Computed values

DFT-r2SCAN predicts that Mg2Ni3As [P63/mmc] has a Ni 3d contribution to N(EF) in states per eV per Ni atom of 0.43, an As 4s contribution to N(EF) in states per eV per As atom of 0.015 and an As 4p contribution to N(EF) in states per eV per As atom of 0.38.

HISS predicts that Sc4Po3Te [Pm-3m] has a computed Eg of 0.00 eV.

DFT-r2SCAN gives TiPtSi [Pnma] a F_vib including zero-point energy at 50 K of 43 meV atom⁻¹, a F_vib including zero-point energy at 100 K of 40 meV atom⁻¹, a F_vib including zero-point energy at 200 K of 26 meV atom⁻¹, a F_vib including zero-point energy at 298 K of 3 meV atom⁻¹, a F_vib including zero-point energy at 600 K of -110 meV atom⁻¹ and a F_vib including zero-point energy at 1000 K of -318 meV atom⁻¹.

DFT-HSE06 gives Na₂B₁₄P₂O₄N₁₅H₃ [P1̄] a computed Eg of 5.69 eV.

DFT-PBEsol predicts that PbSn₃Te₄ [Cmmm] has an E_form of -0.31 eV atom⁻¹.

r2SCAN+U gives monoclinic lanthanum vanadium trioxide an E_hull of 0.0 meV atom⁻¹ and a mass density of 6.50 g/cm^3.

DFT-r2SCAN predicts that LaMg₂Ni [Cmcm] has an absorption cross section per unit volume of a small sphere in water from 400 to 700 nm of 17 μm²/μm³ and an absorption cross section per unit volume of a small sphere in water from 700 to 1350 nm of 5.2 μm²/μm³.

r2SCAN with HSE06 band edges gives a Mg vacancy defect in MgAs₄ [P4₁2₁2] (remark: further charges may be stable) a (-/2-) double acceptor level above the valence band of 0.49 eV and a (-/2-) double acceptor level below the conduction band of 0.98 eV.

DFT-HSE06 gives a (112̄0)-oriented K₂Hg₂AsSb surface [P3m1] (d_slab = 7.0 Å) a computed Eg of 0.85 eV.

r2SCAN+rVV10 predicts that Ba₄BiOTe [Cmcm] has a spectral reflectance R(λ) at 450 nm of 26 %, a spectral reflectance R(λ) at 550 nm of 28 %, a spectral reflectance R(λ) at 633 nm of 24 % and a spectral reflectance R(λ) at 650 nm of 23 %.

DFT-r2SCAN predicts that Li₃AgSe₂ [Ibam] has a cell volume per atom of 19.8 A^3/atom.

DFT-r2SCAN gives Nb₄CS₅ [C2/m] an absorption cross section per unit volume of a small sphere in water from 400 to 700 nm of 15 μm²/μm³ and an absorption cross section per unit volume of a small sphere in water from 700 to 1350 nm of 3.7 μm²/μm³.